Simulation summary

PBE+U run on LiNiRuO4 (space group P21) finished: unit-cell volume = 303.8 Å³, number of formula units Z = 4
PET-MAD-S 1.6 (machine-learned potential) run on AlHf2Si2 (space group Immm, no. 71) finished: unit-cell volume (10 atoms) = 164.9 Å³, volume per atom = 16.49 Å³
PBEsol run on hexagonal tungsten carbide finished: unit-cell volume = 20.57 Å³, number of atoms in the cell = 2
r²SCAN+rVV10 run on delafossite silver aluminum oxide (space group R-3m, no. 166) finished: unit-cell volume (hexagonal axes) = 130.9 Å³, number of formula units Z = 3